When the (010) surface plane of orthorhombic Mg₂SnO₄ in Imma, orthorhombic is calculated with band alignment in G0W0 (on r²SCAN's bands), the surface ionisation energy by G0W0 at the most stable face is 7.59 eV and the surface electron affinity by G0W0 at the most stable face is 3.30 eV.
When the (001) surface plane of Ruddlesden-Popper Ba₂ZrO₄ in I4/mmm, tetragonal (outermost layer O, subsurface Ba, from the bulk band edges) is calculated with r2SCAN, the surface electron affinity is 0.33 eV.
When rhombohedral Na₂ZrSeO₆ in R-3, rhombohedral (biaxial ε∥ = +2%, (0001) plane) is calculated with MS1, the calculated smallest direct gap is 2.087 eV.
We ran r²SCAN+rVV10 with HSE06 band edges on WN(10-12)/YInO₃(10-10) (remark: this method failed a lab check: a barrier's change between two metals on one substrate) and found that its electron barrier is 0.07 eV and its hole barrier is 3.51 eV.
We ran r²SCAN+rVV10 on K2AgIrCl6 in R-3 and found that its electrons per atom (filled shells, Cl 3p) is 5.5 and its band centre from the valence band top (filled shells, Cl 3p) is -3.16 eV.
When orthorhombic Sc₅TaIr₆ in Immm, orthorhombic is calculated with r2SCAN, the absorption of a small sphere in water (400 to 700 nm) is 16 μm²/μm³ and the absorption of a small sphere in water (700 to 1350 nm) is 4.3 μm²/μm³.
We ran r²SCAN+rVV10 on Tl3(SeO4)2 in R-3m and found that its plasma frequency is 1.53 eV, its rms Fermi velocity is 2.79 ×10⁵ m/s, its resistivity times mean free path is 59.4 ×10⁻¹⁶ Ω m², its lowest plasma frequency is 0.25 eV, its highest plasma frequency is 1.86 eV and its resistivity times mean free path along best axis is 40.0 ×10⁻¹⁶ Ω m².
When CsS(101) on InAs(110) is calculated with r²SCAN+rVV10, the work of separation is 0.510 J/m², the shortest distance across is 2.65 Å and the interface dipole is -3.21 eV.
We ran r2SCAN on interstitial sodium at an abrupt SiO₂/Si(111) interface (incorporated dose: 0.49x10^14 at/cm2) (remark: an idealized interface; this method failed its lab check) and found that its segregation energy (from the interior of Si) is -2.77 eV.
When tetragonal HfSnO₄ in I-4m2, tetragonal (at 300 kelvin) is calculated with r2SCAN, the lattice thermal conductivity is 21 W/(m K), the isotopically pure lattice thermal conductivity is 21 W/(m K), the lattice thermal conductivity in 100 nm grains is 13 W/(m K), the lattice thermal diffusivity is 9.2 mm²/s, the isochoric heat capacity is 2.26 MJ/(m³ K) and the heat capacity weighted anharmonic linewidth percent of frequency is 1.0.
We ran r2SCAN on tetragonal VRu₂Zn in P4/mmm, tetragonal (pressure: 8 GPa) and found that its density of states within about 0.2 eV of the Fermi level is 0.615 states/eV per atom and its mean Fermi velocity is 3.817 10⁵ m/s.
When monoclinic C₁₀H₈MnO₆ in C2/c, monoclinic is calculated with r²SCAN+rVV10, the electrons per atom (filled shells, O 2p) is 4.5 and the band centre from the valence band top (filled shells, O 2p) is -4.84 eV.
We ran r2SCAN on interstitial Ga (Gaᵢ) diffusion in zinc-blende ZnS (+1 charge state) (remark: this method missed its lab check) and found that its migration barrier (in all three dimensions) is 0.35 eV.
When LaAu3F12 in R-3c is calculated with r2SCAN, the strongest infrared line is 581 cm-1, the strongest infrared line's intensity is 1111 km/mol, the total infrared intensity is 3940 km/mol and the highest polar longitudinal frequency is 656 cm-1.
We ran r²SCAN+rVV10 on Pm-3m RuAl(110) on F-43m AlAs(110) (remark: this method failed a lab check: work of separation) and found that its work of separation is 2.32 J/m².
We ran r2SCAN on tetragonal La₂Pt₄InAl₃ in P-4m2, tetragonal and found that its electrons per atom (filled shells, In 5s) is 1.1, its band centre from the Fermi level (filled shells, In 5s) is -6.07 eV, its electrons per atom (filled shells, In 5p) is 2.1, its band centre from the Fermi level (filled shells, In 5p) is -3.20 eV, its electrons per atom (filled shells, Al 3p) is 2.1 and its band centre from the Fermi level (filled shells, Al 3p) is -3.21 eV.
We ran r²SCAN+U on Ba2AlWO6 in I4/mmm and found that its energy above hull is 73 meV/atom and its density is 7.67 g/cm³.
We ran r2SCAN on tetragonal Y₃MgRh₂ in P4/mmm, tetragonal and found that its resistivity times mean free path along worst axis is 18.1 ×10⁻¹⁶ Ω m².
We ran r²SCAN+U on CaCuP2O7 in P-1 and found that its largest spin moment within a sphere is 0.76 μB.
When monoclinic Pd₄Pt₂Zn in C2/m, monoclinic is calculated with r2SCAN, the unscreened plasma energy of free electrons is 3.88 eV, the least unscreened plasma energy over polarisations is 3.56 eV, the plasmonic quality −ε1/ε2 at 633 nm is 0.85, the sunlight absorbed by an opaque piece is 26 %, the daylight through a 10 nm film is 21 % and the width of hyperbolic range is 0.00 eV.
We ran HSE06 on orthorhombic MgIr₂Pb₂ in Pmmn, orthorhombic (in the MgIr₂Sn₂ lattice) and found that its calculated band gap is 0.00 eV.
When tetragonal Pd₆AgAl in P4/mmm, tetragonal is calculated with r2SCAN, the reflectance (450 nm) is 60 %, the reflectance (550 nm) is 62 %, the reflectance (633 nm) is 64 % and the reflectance (650 nm) is 64 %.
We ran PBEsol on FePd3Pt5 in Imm2 (spins alternating (110) planes) and found that its volume is 14.5 Å³ per atom.
When Al4CO4 in Cmc21 is calculated with r2SCAN (remark: signs depend on the cell's orientation), the ions' part of the Pockels coefficient (r33) is -0.09 pm/V and the ions' part of the Pockels coefficient (r23) is -0.36 pm/V.
When Ca11Al14O32 in C2 is calculated with r2SCAN, the strongest infrared line is 847 cm-1, the strongest infrared line's intensity is 2558 km/mol, the total infrared intensity is 33275 km/mol and the highest polar longitudinal frequency is 987 cm-1.
We ran r²SCAN+rVV10 on triclinic C₈H₈O₂ in P-1, triclinic and found that its mean electron mass is 2.30 electron masses.
We ran r2SCAN on NbIr3 on GaN(10-10) and found that its interface energy is 2.47 J/m².
We ran r²SCAN+U on rhombohedral Cs₄CdNi₃F₁₂ in R-3m, rhombohedral (remark: without LO-TO splitting) and found that its top optical phonon is 485 cm⁻¹.
We ran r2SCAN on cubic Lu₂Sn₂O₇ in Fd-3m, cubic and found that its mean longitudinal polar phonon is 56 meV.
We ran HSE06 on the F(O)–Hᵢ center in monoclinic InGaZnO₄ in P2/m, monoclinic (chemically ordered alloy) (remark: shallow levels aren't counted) and found that its only stable charge is 2 e.
When orthorhombic Y₃Tl₅ in Cmcm, orthorhombic is calculated with r2SCAN, the resistivity times mean free path along worst axis is 25.5 ×10⁻¹⁶ Ω m².
When Ga2RuOS2 in Pc is calculated with r²SCAN+rVV10, the energy of formation is -0.92 eV per atom.